Simulation summary

hexagonal-diamond germanium (Ge)
functional: PBEsol
coefficient of linear expansion at 300 K averaged over the three principal axes: 5.081 ×10⁻⁶ K⁻¹
Grüneisen coefficient at a temperature of 300 K: 0.618
C<sub>p</sub>(300 K): 23.17 J/(mol K)
absolute entropy at 298.15 K: 32.66 J/(mol K)
lab value: Ge (Fd-3m): Grüneisen parameter 0.72 (at normal volume (V/V0 = 1)); Ge (cubic, Fd-3m): standard entropy 31.09 J/(mol K) (298.15 K); Ge (diamond (A4), Fd-3m): linear thermal expansion coefficient 6 10⁻⁶/K (mean value); Ge (diamond cubic, Fd-3m): heat capacity 24 J/(mol K)